r2SCAN+rVV10 gives AgGdTe2 (No. 113) a calculated band gap of 1.1 eV.
HSE06 predicts that GdHI (No. 166) has a calculated band gap of 0.0 eV.
HSE06 gives OsPm2LiO6 (No. 14) (remark: 4f levels left out) a calculated band gap of 2.4 eV.
HSE06 predicts that Pu2TlO2 (No. 139) has a calculated band gap of 0.0 eV.
MN12-SX predicts that AuScO2 (No. 166) has a calculated band gap of 3.1 eV.
GW (G0W0@r2SCAN) predicts that Ba3SbBO3 (No. 194) has a calculated band gap of 3.0 eV.
r2SCAN gives Ni2Ho5Sb (No. 140) (remark: 4f levels left out) a calculated band gap of 0.0 eV.
HSEsol predicts that Sr3Al2As4 (C2/c) (at 1.5 GPa) has a calculated band gap of 1.7 eV.
DD-r2SCANH+SOC predicts that ZnCsP (No. 194) has a calculated band gap of 1.4 eV.
r2SCAN gives Cu2NpIrO8 (Cmmm) a calculated band gap of 0.0 eV.
r2SCAN+U predicts that Ba3Fe2O6 (I4/mmm) has a calculated band gap of 2.1 eV.
r2SCAN predicts that GaZn5Mn4 (No. 83) has a calculated band gap of 0.0 eV.